| formula | symmetry | case | functional | remark | result |
|---|---|---|---|---|---|
| CuNi2F6 | C2/m | - | r²SCAN+U | - | mean atomic volume 11.3 A^3/atom |
| ordered Sr$_{0.5}$Ca$_{0.5}$Sc$_2$O$_4$ | F$\bar{4}$3m, cubic | - | HSE06 | doubtful: it includes the strain energy of another functional's geometry | alloy formation enthalpy from the Fd$\bar{3}$m parent compounds CaSc$_2$O$_4$ and SrSc$_2$O$_4$ 3.366 meV atom⁻¹ |
| Ca$_9$As$_3$N$_2$ | P$\bar{3}$m1, trigonal | - | r2SCAN | - | shear modulus G 32.3 GPa; Young's modulus E 79.8 GPa; Poisson ratio (ν) 0.24; crystallographic density D$_x$ 3.14 g/cc; hydrostatic bulk modulus 50.4 GPa; A$_U$ 0.60 |
| hexagonal CaTa$_4$O$_{11}$(11$\bar{2}$2)/trigonal BaMg$_2$As$_2$(10$\bar{1}$1) | - | - | r²SCAN+rVV10 with HSE06 band edges | - | valence band offset of the film with respect to the substrate -3.81 eV; conduction band offset of the film with respect to the substrate -0.43 eV |
| Np$_2$YK$_3$Te$_6$ | C2/m, monoclinic | - | r²SCAN+rVV10 | - | hole mass along the b-axis 1.4 mₑ; m* of holes at 18° from the a-axis 2.8 mₑ; hole eff. mass (18° from ab-plane normal) 5.7 mₑ |
| sulvanite-type copper tantalum sulfide | P$\bar{4}$3m, cubic | vacancy on the S sublattice | r²SCAN with HSE06 band edges | further charges may be stable | zero-phonon transition energy for electron capture by the q = +1 defect 1.84 eV; reorganization energy for electron capture by the q = +1 defect 0.46 eV; average phonon energy for electron capture in charge state +1 10 meV; lower-bound estimate of the Huang–Rhys parameter S for electron trapping in charge state +1 45.9; E$_{em}$ (radiative e⁻ capture, initial charge +1) 1.38 eV |
| CuAu-ordered GaAs$_{0.5}$P$_{0.5}$ (001) surface | - | terminated by half a layer of Ga over As, from the bulk band edges | r2SCAN | - | surface ionization energy 4.83 eV |
| SnCdAg$_2$Te$_3$S | Cm, monoclinic | - | r²SCAN+rVV10 | - | energy offset between the first and second valence bands 0.12 eV |